DFT results

Sc3BC3 (P4/mmm), neutral B vacancy, 28-atom cell, from the pure elements by r²SCAN => formation energy 2.38 eV
monoclinic GaAl₃P₃As (Pm), neutral Al antisite on the P site (next to 3 Al and 1 Ga), 32-atom cell, from the pure elements by r²SCAN => formation energy 4.11 eV
trigonal La₂Pd₆Sn (P3̄), neutral native La interstitial, 27-atom cell, from the pure elements by TM (remark: doubtful: it includes the strain energy of another functional's geometry) => formation energy 2.26 eV
tetragonal FeCoNi₄S₈ (I4̄m2), neutral vacancy on the S sublattice (next to 1 Fe and 3 Ni), 28-atom cell, from the pure elements by r²SCAN (remark: doubtful: the cells may be in different spin or electronic states, so their differences needn't come from the stated change) => formation energy 0.73 eV
W2Ir3Zn (P4/mmm), neutral Ir vacancy (next to 4 Ir, 4 W and 4 Zn), 24-atom cell, from the pure elements by PET-OMat-S (machine-learned potential) => formation energy 2.14 eV
monoclinic ordered Sb₂Se₁.₅S₁.₅ (P2₁/m), neutral vacancy on the S sublattice, site 2e at 0.38 0.25 0.05, S-rich by r2SCAN+rVV10 => formation energy 1.59 eV
Zr2TiPd2Ni2As4 (P1), neutral Ni-on-Zr antisite (11-fold site), 33-atom cell, from the pure elements by r²SCAN => formation energy 3.49 eV
hexagonal Ti₃Al (P6₃/mmc), neutral interstitial N atom, 24-atom cell, Al-rich by PET-OMat-S (machine-learned potential) => formation energy -3.94 eV
orthorhombic ordered Si₀.₅Ge₀.₃₇₅Sn₀.₁₂₅ (Amm2), neutral Si antisite on the Sn site, 32-atom cell, from the pure elements by optB86b-vdW (remark: doubtful: it includes the strain energy of another functional's geometry) => formation energy -0.72 eV
Sr2B2S5 (P1), neutral S interstitial, 36-atom cell, from the pure elements by vdW-DF2 (remark: doubtful: it includes the strain energy of another functional's geometry) => formation energy 0.17 eV
tetragonal ScRuPtSn (I4̄m2), neutral Sc antisite on the Sn site, 32-atom cell, from the pure elements by SevenNet-0 (machine-learned potential) => formation energy -0.91 eV
cubic NaIn₂GaF₆ (Fm3̄m), neutral interstitial Li atom, 40-atom cell, from the pure elements by DFT-LDA (remark: doubtful: it includes the strain energy of another functional's geometry) => formation energy -0.27 eV
Ca4Ti4O11 (P1), neutral O vacancy, O-rich by r2SCAN+U => formation energy 4.95 eV
triclinic Sc₂Te₃ (P1̄), neutral vacancy on the Te sublattice (site 1 of 6), 40-atom cell, Sc-rich by N12 (remark: doubtful: it includes the strain energy of another functional's geometry) => formation energy 1.18 eV
tetragonal ordered BaSe₀.₅Te₀.₅ (P4/mmm), neutral vacancy on the Te sublattice, 32-atom cell, from the pure elements by GGA-PBEsol (remark: doubtful) => formation energy 3.85 eV
NbNiSi2 (P4/nmm), neutral Si-on-Nb antisite, 32-atom cell, from the pure elements by rVV10 (remark: doubtful: it includes the strain energy of another functional's geometry) => formation energy 4.17 eV
Sc3IrC4 (Immm), neutral C vacancy, C-rich by r²SCAN => formation energy 1.60 eV
orthorhombic Gd₂HfO₅ (Cmcm), neutral vacancy on the Hf sublattice, Hf-rich by r²SCAN => formation energy 15.66 eV
monoclinic FeRhS₄ (P2₁/c), neutral S antisite on the Rh site, 24-atom cell, from the pure elements by HSE (remark: doubtful: it includes the strain energy of another functional's geometry) => formation energy 5.75 eV
orthorhombic Sc₅TiCu₆ (Immm), neutral vacancy on the Sc sublattice, site 4j at 0.5 0 0.16, Sc-rich by r²SCAN => formation energy 1.65 eV
trigonal BaZnS₂O₈ (P3̄), neutral vacancy on the S sublattice, 36-atom cell, from the pure elements by r2SCAN+D3(BJ)-ATM => formation energy 13.86 eV
Mg2Zn4S5Te (P3), neutral Zn vacancy (next to 4 S), 36-atom cell, from the pure elements by vdW-DF-C09 (remark: doubtful: it includes the strain energy of another functional's geometry) => formation energy 4.02 eV
monoclinic Ga₆AlN₇ (Cm), neutral vacancy on the N sublattice (site 2 of 7), 28-atom cell, from the pure elements by PET-OMat-S (machine-learned potential) => formation energy 2.72 eV
trigonal Sr₃Fe₂GaO₉ (P3̄m1), neutral vacancy on the O sublattice (next to 2 Fe), 45-atom cell, from the pure elements by HSE (remark: doubtful: it includes the strain energy of another functional's geometry) => formation energy -0.89 eV
trigonal SrMnIrO₆ (P312), neutral vacancy on the O sublattice, O-rich by r2SCAN+U => formation energy 2.62 eV
Cu11Sb3 (Pm), neutral Cu-on-Sb antisite (site 1 of 3), 28-atom cell, Cu-rich by DFT-LDA (remark: doubtful: it includes the strain energy of another functional's geometry) => formation energy 0.66 eV
orthorhombic Ti₃W (Cmcm), neutral vacancy on the W sublattice, 32-atom cell, W-rich by BEEF-vdW (remark: doubtful: it includes the strain energy of another functional's geometry) => formation energy 1.36 eV
monoclinic YInAlN₃ (P2₁), neutral Al antisite on the Y site, 36-atom cell, from the pure elements by r²SCAN => formation energy 1.39 eV
monoclinic FrHClBr (Pm), neutral vacancy on the Fr sublattice, 32-atom cell, from the pure elements by r²SCAN => formation energy 5.35 eV
AlB2-type NbB₂, neutral vacancy on the B sublattice, B-rich by r²SCAN => formation energy 0.17 eV
trigonal ZrCuSn (P31m), neutral Cu antisite on the Zr site, 27-atom cell, from the pure elements by PET-MAD-S 1.6 (machine-learned potential) => formation energy 1.34 eV
tetragonal Gd₂Mo₃O₁₂, neutral vacancy on the O sublattice, site 8f at 0.0 0.23 0.7, O-rich by r²SCAN => formation energy 5.09 eV